DFT results

When CuGeAs2 [I-42d] is calculated with r2SCAN+rVV10, the unit cell volume is 336.0 Å³, the number of formula units Z is 4 and the volume per atom is 21.00 Å³.